Simulation summary

At the r2SCAN+rVV10 level, Ba2Ge2Te5 in Pna2_1 shows a barrier height for polarisation switching, upper bound of 125 meV/atom, an upper bound to the double-well depth of the polar distortion of 11.5 meV/atom and an energy of the nonpolar reference structure relative to the polar phase of 11.5 meV/atom.